Calculated properties

formula & space group & functional & result \\
\hline
Pd$_7$Cd & Fm$\bar{3}$m, No. 225 & HSE06 & unit cell volume (32 atoms) 492.6 Å³ \\
Sr$_3$BeN$_2$O & P4/mmm, No. 123 & PET-OMAD-S (machine-learned potential) & cell volume (7 atoms) 117.7 Å³ \\
Nb$_2$CH & P3m1, No. 156 & r2SCAN & conventional cell volume 44.60 Å³; number of formula units Z 1 \\
SrK$_6$F$_8$ & R$\bar{3}$, No. 148 & PET-MAD-S 1.6 (machine-learned potential) & unit cell volume (hexagonal axes) 839.1 Å³; number of atoms in the cell 45; volume per atom 18.65 Å³ \\
YSc$_2$N & R$\bar{3}$m, No. 166 & PBEsol & unit cell volume (hexagonal axes) 228.3 Å³; number of atoms in the cell 12 \\
ZrTa & Cmmm, No. 65 & PBEsol & unit cell volume 77.74 Å³; number of atoms in the cell 4; volume per atom 19.43 Å³ \\
WTiSSe3 & C2/m & r²SCAN+D3(BJ) & volume of the conventional unit cell (Z = 4) 494.8 Å³; volume per atom 20.62 Å³ \\
HfZr3CN3 & Pm-3m & r²SCAN-L & unit cell volume (Z = 1) 97.51 Å³; volume per atom 12.19 Å³ \\
Ca$_2$MgHg$_3$O$_6$ & C2/m, No. 12 & PBEsol & volume of the unit cell 376.1 Å³; number of formula units Z 2 \\
CsTl4I5 & P4/m & r²SCAN+rVV10 & conventional cell volume 385.4 Å³; number of atoms in the cell 10 \\
K$_2$MgCoH$_6$ & P$\bar{3}$m1, No. 164 & GAM & unit cell volume (Z = 1) 145.9 Å³ \\
NiPSe & Pbca, No. 61 & r2SCAN & cell volume (Z = 8) 378.5 Å³; volume per atom 15.77 Å³ \\
CoIrO$_3$ & R3c, No. 161 & r²SCAN+U & unit-cell volume (hexagonal axes) 315.3 Å³; number of atoms in the cell 30 \\
Sc$_2$ZrAl$_5$ & I4/mmm, No. 139 & r2SCAN & unit cell volume 289.6 Å³; number of atoms in the cell 16 \\
Mg$_2$LuSbO$_6$ & C2/m, No. 12 & r2SCAN & unit cell volume (Z = 2) 235.4 Å³ \\
Mg$_2$Zr$_5$O$_{12}$ & P$\bar{1}$, No. 2 & r2SCAN & conventional cell volume (38 atoms) 444.6 Å³; volume per atom 11.70 Å³ \\
L12 PdCu$_3$ & Pm$\bar{3}$m, No. 221 & PBE & cell volume V 51.59 Å³; number of atoms in the cell 4; volume per atom 12.90 Å³ \\
HgIn2SeS3 & Imm2 & r²SCAN+rVV10 & unit cell volume 669.2 Å³; number of formula units Z 4 \\
NaLiMgSnSe$_4$ & I$\bar{4}$, No. 82 & r²SCAN+rVV10 & cell volume V (Z = 2) 430.4 Å³; volume per atom 26.90 Å³ \\
Y$_2$Ge & Imma, No. 74 & r2SCAN & cell volume 4093 Å³; number of atoms in the cell 156 \\
tetragonal pentavanadium trisilicide & - & revTPSS & cell volume 407.0 Å³; number of atoms in the cell 32 \\
Sc$_2$Hf$_5$O$_{13}$ & P1, No. 1 & PBE & volume of the unit cell 230.8 Å³; number of formula units Z 1; volume per atom 11.54 Å³ \\
In$_3$As$_2$Sb & I$\bar{4}$m2, No. 119 & PBE+D3(BJ) & cell volume V (Z = 2) 364.5 Å³ \\
CaIn$_4$Zn$_2$ & I4/mmm, No. 139 & r2SCAN & unit cell volume 329.5 Å³; number of formula units Z 2 \\
Li2RbO3 & Imm2 & r2SCAN & unit cell volume (Z = 4) 336.7 Å³; volume per atom 14.03 Å³ \\
celestine (strontium sulphate) & Pnma, No. 62 & MS2 & unit cell volume (Z = 4) 307.7 Å³ \\
CdGaSbS & Pmn2$_1$, No. 31 & r²SCAN+rVV10 & cell volume (Z = 2) 213.1 Å³; volume per atom 26.64 Å³ \\
LiSnBr3 & P21/m & PBEsol & conventional cell volume (10 atoms) 310.5 Å³ \\
FeC (iron monocarbide) & F$\bar{4}$3m, No. 216 & r²SCAN+rVV10 & cell volume V 74.56 Å³; number of formula units Z 4 \\
Ti$_3$Ni & I4/mmm, No. 139 & PBEsol & volume of the conventional unit cell 233.8 Å³; number of formula units Z 4 \\
Ca$_4$P$_6$N$_{12}$S & I$\bar{4}$3m, No. 217 & r2SCAN & unit cell volume (Z = 2) 650.0 Å³ \\
calcium metagermanate perovskite & Pnma, No. 62 & r2SCAN & cell volume V (20 atoms) 208.0 Å³ \\